Computed values

Sc₂BN₃ (Immm) by PBEsol -> volume of the conventional unit cell (Z = 2) 114.5 Å³
NaBaLaI₆ (P3) by WC -> unit cell volume 332.0 Å³, number of atoms in the cell 9
BiAuSe2 (R-3m) by r2SCAN+rVV10 -> cell volume (hexagonal axes) 286.2 Å³, number of formula units Z 3, volume per atom 23.85 Å³
RbAlSe₂ (R-3m) by PBEsol -> unit cell volume (hexagonal axes, 12 atoms) 296.3 Å³
WTi₂S₂Se₂Te₂ (P3m1) by rVV10 -> unit-cell volume (18 atoms) 418.5 Å³
Sc₆In₂O (Fm-3m) by MACE-MPA-0 (machine-learned potential) -> cell volume 735.6 Å³, number of formula units Z 4
Ca₂Ag₃Au (Cm) by r2SCAN -> volume of the unit cell (12 atoms) 273.2 Å³, volume per atom 22.77 Å³
Zr₄N₂SbS (P-6m2) by LDA -> unit cell volume (8 atoms) 123.5 Å³
ordered VW₀.₅Mo₀.₅S₄ (P-6m2) by PBE+D3(BJ) -> unit cell volume (12 atoms) 202.6 Å³
WMoTe₃Se (Cm) by r2SCAN+rVV10 -> conventional cell volume 293.1 Å³, number of formula units Z 2
ordered Ba₀.₅Ca₀.₅Ag₂GeS₄ (P222) by PET-OMAD-S (machine-learned potential) -> unit-cell volume 348.3 Å³, number of atoms in the cell 16, volume per atom 21.77 Å³
TiZr₂N₃ (I4/mmm) by LDA -> unit cell volume (Z = 2) 129.7 Å³
Cu₂In₆O₅Br₅ (Immm) by r2SCAN -> unit cell volume (Z = 4) 1554 Å³
Ni4CoTe8 (P-3m1) by r2SCAN -> volume of the unit cell (13 atoms) 285.2 Å³, volume per atom 21.94 Å³
PdAu₃Sn₂ (C2/m) by PBE -> cell volume (24 atoms) 503.8 Å³
Ti3MoN5 (P21/m) by r2SCAN -> cell volume V (36 atoms) 356.0 Å³